Calculated properties

At the r²SCAN+D4 level, mercury telluride (HgTe) (P63/mmc) shows a unit cell volume of 225.1 Å³ and a number of formula units Z of 4.

At the SevenNet-l3i5 (machine-learned potential) level, bismuth niobate (BiNbO4) (Cmmm) shows a unit cell volume of 175.1 Å³ and a number of formula units Z of 2.

At the LDA level, Co7Zr4Ge6 (Im-3m) shows a cell volume (Z = 2) of 459.4 Å³ and a volume per atom of 13.51 Å³.

At the GGA-PBEsol level, Ag3Au7 (C2/m) shows a cell volume V of 337.0 Å³ and a number of atoms in the cell of 20.

At the r²SCAN level, CuSrSb (P63/mmc) shows a conventional cell volume of 156.6 Å³ and a number of formula units Z of 2.

At the GGA-PBEsol level, Pt2Ge3 (P63/mmc) shows a unit cell volume of 176.1 Å³ and a number of formula units Z of 2.

According to PET-MAD-S 1.6 (machine-learned potential), Os2TiMg (Cmmm) has a unit cell volume of 119.1 Å³, a number of formula units Z of 2 and a volume per atom of 14.89 Å³.

According to SevenNet-0 (machine-learned potential), WMoO6 (P4mm) has a cell volume V (8 atoms) of 116.2 Å³.

According to GGA-PBEsol, CsAuBr2Cl (Cm) has a volume of the unit cell (Z = 4) of 636.8 Å³.

At the SevenNet-l3i5 (machine-learned potential) level, titanium nitride (TiN) (P63/mmc) shows a unit-cell volume (4 atoms) of 38.77 Å³.

At the BEEF-vdW level, NiRuNbMg (F-43m) shows a conventional cell volume of 240.3 Å³ and a number of formula units Z of 4.

At the GGA-PBEsol level, AcCsF4 (P4/mmm) shows a conventional cell volume (Z = 1) of 123.1 Å³.

According to optPBE-vdW, Pt3SnS6Se2 (P3m1) has a unit cell volume of 259.6 Å³ and a number of formula units Z of 1.

According to MACE-MPA-0 (machine-learned potential), Sn2FeMn3F12 (C2) has a unit cell volume of 576.6 Å³ and a number of formula units Z of 2.

According to r²SCAN+SOC, GaZn2Ir4Mg (P4/mmm) has a volume of the unit cell of 110.7 Å³ and a number of atoms in the cell of 8.

At the r²SCAN level, FeLi3O4 (Cmmm) shows a cell volume of 127.7 Å³ and a number of formula units Z of 2.

According to PBEsol+D3(BJ), In2ZnSiO6 (P-6m2) has a volume of the conventional unit cell of 113.9 Å³ and a number of atoms in the cell of 10.

At the PET-OMAD-S (machine-learned potential) level, In3SbS2 (Fmmm) shows a unit cell volume (Z = 4) of 572.8 Å³.

At the SevenNet-0 (machine-learned potential) level, Al2ScLaO6 (Imm2) shows a unit cell volume of 210.1 Å³ and a number of atoms in the cell of 20.

At the r²SCAN+rVV10 level, CrMnOF5 (P1) shows a unit cell volume of 89.52 Å³, a number of formula units Z of 1 and a volume per atom of 11.19 Å³.

According to PBEsol+D3(BJ), cadmium metagermanate ilmenite (R-3) has a unit-cell volume (hexagonal axes, Z = 6) of 340.3 Å³.

At the LDA level, MnTiCa2O6 (P4/mmm) (remark: not the ground state) shows a unit cell volume (10 atoms) of 105.1 Å³.

At the TPSS level, SnGe (P63/mmc) (remark: doubtful: it relaxed to a cell whose proportions differ from the given one's by over 8%) shows a unit cell volume of 96.22 Å³, a number of formula units Z of 2 and a volume per atom of 24.06 Å³.

At the SevenNet-0 (machine-learned potential) level, sodium hexafluorophosphate (NaPF6) (R-3) shows a unit cell volume (hexagonal axes, Z = 3) of 328.9 Å³.